First-principles data

* HgAl2Se4 [Fd-3m], electron carriers: HSE06 with spin–orbit coupling maximum S²σ/τ at 600 K for abs(S) ≥ 100 μV/K 3.0 ×10¹⁰ W/(m K² s), maximum S²σ/τ at 900 K for abs(S) ≥ 100 μV/K 6.2 ×10¹⁰ W/(m K² s)
* FeB-type HfSi [Pnma], hole carriers: HSE06 with spin–orbit coupling (S²σ/τ)_max at room temperature 1.9 ×10¹⁰ W/(m K² s), (S²σ/τ)_max at T = 600 K 3.7 ×10¹⁰ W/(m K² s), (S²σ/τ)_max at T = 900 K 2.9 ×10¹⁰ W/(m K² s)
* ordered Cd0.5Zn0.5Se [P3m1], electron carriers: HSE06 with spin–orbit coupling (S²σ/τ)_max at room temperature 1.4 ×10¹⁰ W/(m K² s), (S²σ/τ)_max at T = 600 K 3.9 ×10¹⁰ W/(m K² s), (S²σ/τ)_max at T = 900 K 7.0 ×10¹⁰ W/(m K² s)
* Sr3InRhO6 [R-3c], electron carriers: HSE06 with spin–orbit coupling (S²σ/τ)_max at room temperature 2.7 ×10¹⁰ W/(m K² s), (S²σ/τ)_max at T = 600 K 7.2 ×10¹⁰ W/(m K² s), (S²σ/τ)_max at T = 900 K 13 ×10¹⁰ W/(m K² s)